First-principles data

crystal & space group & theory & remark & result \\
\hline
barium chromium tin oxide Ba$_{3}$CrSn$_{2}$O$_{9}$ & C2/m & r2SCAN+U & without LO-TO splitting & top optical phonon 755 cm⁻¹ \\
GaAl6Sb7 & I-4m2 & r2SCAN+rVV10 & - & shear modulus 33 GPa; Young's modulus 82 GPa \\
Y2ReB6 & Pbam & r2SCAN & - & reflectance (450 nm) 42 %; reflectance (550 nm) 41 %; reflectance (633 nm) 39 %; reflectance (650 nm) 39 % \\
In$_{8}$N$_{3}$As$_{4}$Sb & P3m1 & PET-OMAD-S (machine-learned potential) & - & volume 23.7 Å³ per atom \\